MgV6Cu7 (C2/m) | r²SCAN | unit-cell volume (Z = 4): 725.2 Å³
tetragonal Na₂Bi₂O₂SSe (P4mm) | LDA | conventional cell volume: 148.6 Å³ | number of atoms in the cell: 8 | volume per atom: 18.58 Å³
SrLaAg2As2 (P-3m1) | optPBE-vdW | cell volume: 150.5 Å³ | number of formula units Z: 1
trigonal Sn₂CGe (P3m1) | r²SCAN | cell volume V (Z = 1): 88.04 Å³
hexagonal YRu₂Zn₃ (P6/mmm) | PBEsol | unit cell volume (Z = 1): 96.37 Å³ | volume per atom: 16.06 Å³
hexagonal TaZrRuN₃ (P6̄) | PBEsol | unit cell volume: 67.86 Å³ | number of atoms in the cell: 6 | volume per atom: 11.31 Å³
tetragonal TiSiC₂ (P4̄m2) | MACE-MPA-0 (machine-learned potential) | unit-cell volume (Z = 2): 94.47 Å³
orthorhombic NaBaAgSiO₄ (P2₁2₁2₁) | r²SCAN | conventional cell volume: 506.6 Å³ | number of formula units Z: 4
trigonal Tl₃SnV₂F₉ (P3̄m1) | r²SCAN+U | volume of the conventional unit cell (Z = 1): 246.0 Å³
LaAs2O4Br (P4/mmm) | CAM-B3LYP | unit cell volume: 126.7 Å³ | number of atoms in the cell: 8
orthorhombic Co₄AlInGaGe (Pmm2) | r²SCAN | unit cell volume: 100.2 Å³ | number of atoms in the cell: 8 | volume per atom: 12.52 Å³
CdPt5P (P4/mmm) | r²SCAN+D3(BJ)-ATM | cell volume V: 109.1 Å³ | number of atoms in the cell: 7 | volume per atom: 15.59 Å³
alpha-PbAlO(BO₃) | r²SCAN+rVV10 | unit cell volume: 318.9 Å³ | number of atoms in the cell: 28 | volume per atom: 11.39 Å³
orthorhombic K₂AuBi (Cmcm) | PBEsol | volume of the conventional unit cell: 549.1 Å³ | number of formula units Z: 4
monoclinic Zn₃HgS₃Se (Pm) | PBEsol | unit-cell volume: 171.4 Å³ | number of formula units Z: 1 | volume per atom: 21.43 Å³
wurtzite indium antimonide | PBE | conventional cell volume: 146.1 Å³ | number of atoms in the cell: 4
trigonal Mg₂ZnO₃ (P3̄m1) | PBEsol | volume of the unit cell: 56.93 Å³ | number of atoms in the cell: 6
HfRuGa (P-62m) | r²SCAN | unit cell volume: 144.7 Å³ | number of formula units Z: 3
ZrNiGe2 (Pmn21) | rSCAN | volume of the unit cell (8 atoms): 129.9 Å³ | volume per atom: 16.23 Å³
high-pressure rhombohedral KO₃Cl | MACE-MPA-0 (machine-learned potential) (remark: doubtful: it relaxed to a cell whose proportions differ from the given one's by over 8%) | cell volume V (hexagonal axes): 284.2 Å³ | number of atoms in the cell: 15
tetragonal Zr₂CuSi₂PSe (P4/nmm) | r²SCAN+rVV10 | conventional cell volume: 232.1 Å³ | number of atoms in the cell: 14
trigonal LiSmAg₂P₂ (P3̄m1) | PBEsol | unit cell volume (6 atoms): 104.3 Å³
hexagonal cupric oxide (CuO) (P6₃mc) | SevenNet-l3i5 (machine-learned potential) | volume of the unit cell (12 atoms): 140.3 Å³ | volume per atom: 11.69 Å³
CdZnSeS (Pca21) | r²SCAN+rVV10 | unit cell volume: 378.1 Å³ | number of formula units Z: 4 | volume per atom: 23.63 Å³